| formula | space group | functional | remark | enthalpy of mixing ΔH_mix from the C2/c end members SiO2 and GeO2 [meV/atom] |
|---|---|---|---|---|
| SiGeO4 | C2/c | HSE06 | doubtful: it includes the strain energy of another functional's geometry | 9.229 |